{"formula": "Cs2KAlCl6", "sg": "Fm-3m", "xc": "rev-vdW-DF2", "unit-cell volume [Å³]": 1195, "number of atoms in the cell": 40}
{"formula": "HfZrRe2", "sg": "Fm-3m", "xc": "r2SCAN", "unit cell volume (16 atoms) [Å³]": 281.3, "volume per atom [Å³]": 17.58}
{"formula": "monoclinic Ag2 Co1 Y8", "sg": "C2/m, No. 12", "xc": "WC", "volume of the unit cell [Å³]": 562.3, "number of atoms in the cell": 22}
{"formula": "monoclinic Bi1 In3 S6", "sg": "C2/m, No. 12", "xc": "r2SCAN+rVV10", "unit-cell volume (Z = 4) [Å³]": 954.4}